La3YAu2 (Pmc21, orthorhombic) was studied in r2SCAN, where its E_above_hull equals 22 meV/atom, its cohesive energy equals 4.42 eV per atom, its Fermi-level density of states equals 0.84 per eV per atom, its band-structure Sommerfeld coefficient γ_band equals 11.82 mJ/(mol K²), its ρ equals 8.41 g/cm^3 and its formation energy per atom including spin-orbit coupling equals -0.658 eV per atom.
LaPt2Cu3 (Cmmm, orthorhombic) was studied in r2SCAN, where its E_above_hull equals 0.0 meV/atom, its cohesive energy equals 5.13 eV per atom, its Fermi-level density of states equals 0.32 per eV per atom, its band-structure Sommerfeld coefficient γ_band equals 4.56 mJ/(mol K²), its ρ equals 12.06 g/cm^3 and its formation energy per atom including spin-orbit coupling equals -0.618 eV per atom.
Within PBEsol+DMFT, VWS2Te2 (P3m1, trigonal) is found to have an electronic specific heat coefficient C_el/T of 25.014 mJ/(mol K²).
Within r2SCAN+rVV10, harmonic, Y2Sn3Sb (I41/amd) is found to have a highest r2SCAN phonon frequency of 184 cm^-1, a lattice vibrational entropy (r2SCAN, T = 298 K) of 247.2 J/(mol K), a frequency of the most unstable phonon mode from r2SCAN (negative, or 0 if all modes are stable) of 0 cm^-1, an RMS displacement of Sn along one axis at 0 K (r2SCAN) of 0.0389 Å, a centroid of the Sn-projected phonon DOS calculated with r2SCAN of 109 cm^-1 and a mean force constant of Sn (r2SCAN) of 93 N/m.
Within r2SCAN, SrYIr4 (F-43m, cubic) is found to have an E_above_hull of 40 meV/atom, a cohesive energy of 6.32 eV per atom, a Fermi-level density of states of 0.96 per eV per atom, a band-structure Sommerfeld coefficient γ_band of 13.56 mJ/(mol K²), a ρ of 14.23 g/cm^3 and a formation energy per atom including spin-orbit coupling of -0.589 eV per atom.
NbNiRhZn (I-4m2, tetragonal) was studied in r2SCAN, where its E_above_hull equals 30 meV/atom, its cohesive energy equals 4.90 eV per atom, its Fermi-level density of states equals 0.33 per eV per atom, its band-structure Sommerfeld coefficient γ_band equals 3.16 mJ/(mol K²) and its ρ equals 9.67 g/cm^3.
Within r2SCAN, BaAu2Al2 (I4/mmm, tetragonal) is found to have an E_above_hull of 24 meV/atom, a cohesive energy of 3.88 eV per atom, a Fermi-level density of states of 0.53 per eV per atom, a band-structure Sommerfeld coefficient γ_band of 6.20 mJ/(mol K²), a ρ of 8.29 g/cm^3 and a formation energy per atom including spin-orbit coupling of -0.692 eV per atom.
PdTe3Se2 (P2/m, monoclinic) was studied in PBEsol+DMFT, where its electronic specific heat coefficient C_el/T equals 4.248 mJ/(mol K²).
La2Pt4Ge3P (Pm, monoclinic) was studied in r2SCAN, where its E_above_hull equals 31 meV/atom, its cohesive energy equals 5.62 eV per atom, its Fermi-level density of states equals 0.50 per eV per atom, its band-structure Sommerfeld coefficient γ_band equals 11.7 mJ/(mol K²), its ρ equals 11.38 g/cm^3 and its formation energy per atom including spin-orbit coupling equals -1.044 eV per atom.
Mg2Ni4SnSb (P4/mmm, tetragonal) was studied in r2SCAN, harmonic, where its band-edge frequency ratio f_upper/f_lower of the first phononic bandgap calculated with r2SCAN (1 if no gap exists) equals 1.52, its zero-point energy (r2SCAN) equals 30.8 meV/atom and its lattice vibrational entropy (r2SCAN, T = 298 K) equals 274.4 J/(mol K).
Ni2InGa2 (P-3m1, trigonal) was studied in r2SCAN, where its E_above_hull equals 69 meV/atom, its cohesive energy equals 3.77 eV per atom, its Fermi-level density of states equals 0.30 per eV per atom, its band-structure Sommerfeld coefficient γ_band equals 3.55 mJ/(mol K²) and its ρ equals 8.17 g/cm^3.
Within PBEsol+DMFT, ScNiSn(110) surface (F-43m, cubic) (4.3 Å film) is found to have an electronic specific heat coefficient C_el/T of 9.057 mJ/(mol K²).